* film of AgMg (110) on PtSi (111): r²SCAN+rVV10 (remark: this method failed its lab check) work of separation 2.36 J/m², work of adhesion (at most twice the metal's surface energy) 2.18 J/m², contact angle 0 degrees
* Zr2N2S (0001)/BaHCl (001): r²SCAN+rVV10 work of separation 0.41 J/m², shortest distance across 2.78 Å, interface dipole 0.34 eV
* InGaO3 (11-20)/ZnSnP2 (101): r²SCAN+rVV10 work of separation 1.37 J/m², shortest distance across 1.62 Å, interface dipole -0.468 eV
* RbTbS2 (10-14)/As2Se3 (010): r²SCAN+rVV10 work of separation 0.38 J/m², shortest distance across 3.20 Å, interface dipole -0.55 eV